Simulation summary

HoAl3 in R-3m
functional: r2SCAN
energy above hull (E_hull): 0.0 meV atom⁻¹
DOS at the Fermi level: 0.29 per eV per atom
Sommerfeld parameter γ from the bare DOS at E_F: 2.76 mJ/(mol K²)
volumetric mass density: 5.38 g/cm³
lab value: HoAl3 (hexagonal): density = 5.372 g/cm³ (X-ray density)

tetragonal AlPt4Si in P4/mmm
functional: r2SCAN
energy above hull (E_hull): 0.0 meV atom⁻¹
cohesive energy: 6.02 eV atom⁻¹
DOS at the Fermi level: 0.14 per eV per atom
Sommerfeld parameter γ from the bare DOS at E_F: 1.92 mJ/(mol K²)
volumetric mass density: 14.78 g/cm³
energy of formation including the spin-orbit interaction: -0.821 eV atom⁻¹

tetragonal Rh2Ni5Co in I4/mmm
functional: r2SCAN
energy above hull (E_hull): 36 meV atom⁻¹
cohesive energy: 4.83 eV atom⁻¹
DOS at the Fermi level: 0.98 per eV per atom
Sommerfeld parameter γ from the bare DOS at E_F: 18.56 mJ/(mol K²)
volumetric mass density: 10.02 g/cm³

orthorhombic Mn5Sc2B4 in Fmmm
functional: r2SCAN
energy above hull (E_hull): 169 meV atom⁻¹
cohesive energy: 4.77 eV atom⁻¹
DOS at the Fermi level: 0.40 per eV per atom
Sommerfeld parameter γ from the bare DOS at E_F: 10.3 mJ/(mol K²)
volumetric mass density: 5.37 g/cm³

LaYPdCu in F-43m
functional: r2SCAN
energy above hull (E_hull): 82 meV atom⁻¹
cohesive energy: 4.48 eV atom⁻¹
DOS at the Fermi level: 0.75 per eV per atom
Sommerfeld parameter γ from the bare DOS at E_F: 7.04 mJ/(mol K²)
volumetric mass density: 7.20 g/cm³

tetragonal Al5Fe in I4/mcm
functional: r2SCAN
energy above hull (E_hull): 53 meV atom⁻¹
cohesive energy: 3.87 eV atom⁻¹
DOS at the Fermi level: 0.32 per eV per atom
Sommerfeld parameter γ from the bare DOS at E_F: 4.50 mJ/(mol K²)
volumetric mass density: 3.37 g/cm³

hexagonal Ir3Y7 in P63mc
functional: r2SCAN
energy above hull (E_hull): 27 meV atom⁻¹
cohesive energy: 5.71 eV atom⁻¹
DOS at the Fermi level: 0.58 per eV per atom
Sommerfeld parameter γ from the bare DOS at E_F: 13.7 mJ/(mol K²)
volumetric mass density: 7.63 g/cm³
energy of formation including the spin-orbit interaction: -0.670 eV atom⁻¹

tetragonal IrRhFeV in I-4m2
functional: r2SCAN
energy above hull (E_hull): 47 meV atom⁻¹
cohesive energy: 5.85 eV atom⁻¹
DOS at the Fermi level: 0.73 per eV per atom
Sommerfeld parameter γ from the bare DOS at E_F: 6.88 mJ/(mol K²)
volumetric mass density: 12.48 g/cm³
energy of formation including the spin-orbit interaction: -0.375 eV atom⁻¹

monoclinic AlAu6Pd2 in C2/m
functional: r2SCAN
energy above hull (E_hull): 49 meV atom⁻¹
cohesive energy: 3.83 eV atom⁻¹
DOS at the Fermi level: 0.31 per eV per atom
Sommerfeld parameter γ from the bare DOS at E_F: 6.48 mJ/(mol K²)
volumetric mass density: 15.86 g/cm³
energy of formation including the spin-orbit interaction: -0.235 eV atom⁻¹

hexagonal AgTmSi in P-62m
functional: r2SCAN
energy above hull (E_hull): 0.0 meV atom⁻¹
DOS at the Fermi level: 0.13 per eV per atom
Sommerfeld parameter γ from the bare DOS at E_F: 0.90 mJ/(mol K²)
volumetric mass density: 8.79 g/cm³

tetragonal Bi2Ga2Zn in P4/mbm
functional: r2SCAN
energy above hull (E_hull): 177 meV atom⁻¹
cohesive energy: 2.19 eV atom⁻¹
DOS at the Fermi level: 0.47 per eV per atom
Sommerfeld parameter γ from the bare DOS at E_F: 5.55 mJ/(mol K²)
volumetric mass density: 8.41 g/cm³
energy of formation including the spin-orbit interaction: 0.160 eV atom⁻¹

tetragonal AgMg5 in P4/mmm
functional: r2SCAN
energy above hull (E_hull): 33 meV atom⁻¹
cohesive energy: 1.96 eV atom⁻¹
DOS at the Fermi level: 0.34 per eV per atom
Sommerfeld parameter γ from the bare DOS at E_F: 4.86 mJ/(mol K²)
volumetric mass density: 3.02 g/cm³

tetragonal SnLa5Ge2 in I4/mcm
functional: r2SCAN
energy above hull (E_hull): 14 meV atom⁻¹
cohesive energy: 4.68 eV atom⁻¹
DOS at the Fermi level: 0.86 per eV per atom
Sommerfeld parameter γ from the bare DOS at E_F: 16.16 mJ/(mol K²)
volumetric mass density: 6.30 g/cm³
energy of formation including the spin-orbit interaction: -0.848 eV atom⁻¹

rhombohedral RuMn3Cu3CaO12 in R-3
functional: r2SCAN+U
energy above hull (E_hull): 15 meV atom⁻¹
DOS at the Fermi level: 0.20 per eV per atom
Sommerfeld parameter γ from the bare DOS at E_F: 9.2 mJ/(mol K²)
volumetric mass density: 5.88 g/cm³

orthorhombic MnSmSi2 in Cmcm
functional: r2SCAN
energy above hull (E_hull): 0.0 meV atom⁻¹
DOS at the Fermi level: 0.28 per eV per atom
Sommerfeld parameter γ from the bare DOS at E_F: 2.68 mJ/(mol K²)
volumetric mass density: 6.05 g/cm³
net non-4f magnetic moment: 0.00 μB per formula unit

tetragonal WV2Si2 in P4/mbm
functional: r2SCAN
energy above hull (E_hull): 97 meV atom⁻¹
cohesive energy: 5.73 eV atom⁻¹
DOS at the Fermi level: 0.69 per eV per atom
Sommerfeld parameter γ from the bare DOS at E_F: 8.10 mJ/(mol K²)
volumetric mass density: 8.50 g/cm³
energy of formation including the spin-orbit interaction: -0.397 eV atom⁻¹

Fe2Ga3 in P-3m1
functional: r2SCAN
energy above hull (E_hull): 9 meV atom⁻¹
cohesive energy: 3.67 eV atom⁻¹
DOS at the Fermi level: 0.30 per eV per atom
Sommerfeld parameter γ from the bare DOS at E_F: 3.60 mJ/(mol K²)
volumetric mass density: 7.24 g/cm³

La2RhSi2 in C2/m
functional: r2SCAN
energy above hull (E_hull): 57 meV atom⁻¹
cohesive energy: 5.43 eV atom⁻¹
DOS at the Fermi level: 0.48 per eV per atom
Sommerfeld parameter γ from the bare DOS at E_F: 5.70 mJ/(mol K²)
volumetric mass density: 6.32 g/cm³

orthorhombic In4PdMg in Cmcm
functional: r2SCAN
energy above hull (E_hull): 34 meV atom⁻¹
cohesive energy: 2.84 eV atom⁻¹
DOS at the Fermi level: 0.25 per eV per atom
Sommerfeld parameter γ from the bare DOS at E_F: 3.60 mJ/(mol K²)
volumetric mass density: 7.18 g/cm³

orthorhombic Bi3ZnBa in Pmn21
functional: r2SCAN+rVV10
energy above hull (E_hull): 105 meV atom⁻¹
cohesive energy: 2.70 eV atom⁻¹
DOS at the Fermi level: 0.34 per eV per atom
Sommerfeld parameter γ from the bare DOS at E_F: 4.05 mJ/(mol K²)
volumetric mass density: 8.56 g/cm³
energy of formation including the spin-orbit interaction: -0.396 eV atom⁻¹

tetragonal Sn3CuPt4Ba2 in P-4m2
functional: r2SCAN
energy above hull (E_hull): 63 meV atom⁻¹
cohesive energy: 4.77 eV atom⁻¹
DOS at the Fermi level: 0.50 per eV per atom
Sommerfeld parameter γ from the bare DOS at E_F: 11.9 mJ/(mol K²)
volumetric mass density: 10.51 g/cm³
energy of formation including the spin-orbit interaction: -0.694 eV atom⁻¹

monoclinic Al6ZnCa2 in C2/m
functional: r2SCAN
energy above hull (E_hull): 84 meV atom⁻¹
cohesive energy: 3.23 eV atom⁻¹
DOS at the Fermi level: 0.33 per eV per atom
Sommerfeld parameter γ from the bare DOS at E_F: 7.02 mJ/(mol K²)
volumetric mass density: 2.84 g/cm³

tetragonal IrRhLa2P2O2 in P-4m2
functional: r2SCAN
energy above hull (E_hull): 0.0 meV atom⁻¹
cohesive energy: 6.34 eV atom⁻¹
DOS at the Fermi level: 0.46 per eV per atom
Sommerfeld parameter γ from the bare DOS at E_F: 8.72 mJ/(mol K²)
volumetric mass density: 7.95 g/cm³
energy of formation including the spin-orbit interaction: -2.223 eV atom⁻¹

monoclinic Sn2InMnSe4 in P2/m
functional: r2SCAN+rVV10
energy above hull (E_hull): 98 meV atom⁻¹
cohesive energy: 3.52 eV atom⁻¹
DOS at the Fermi level: 0.24 per eV per atom
Sommerfeld parameter γ from the bare DOS at E_F: 4.48 mJ/(mol K²)
volumetric mass density: 6.12 g/cm³
energy of formation including the spin-orbit interaction: -0.530 eV atom⁻¹